| Crystal | Symmetry | Case | Functional | Result |
|---|---|---|---|---|
| NiK₃O₂ | #136 | - | r2SCAN shifted to the HSE06 gap | absorption threshold for vertical transitions at α = 1 μm⁻¹ 3.84 eV; theoretical absorption onset energy minus bandgap 1.16 eV; absorption threshold for vertical transitions at α = 10 μm⁻¹ 4.24 eV; optical absorption coefficient for vertical transitions at a wavelength of 589 nm 0.00 per μm; maximum theoretical PV efficiency for a 0.5-micrometer-thick absorber (direct absorption only) 0.5 % |
| Zn₂HgMgSe₄ | #121 | Mg-on-Zn antisite, in the growth limit that most favours this defect | r2SCAN+rVV10 with HSE06 band edges | formation energy with the Fermi level at midgap 0.01 eV |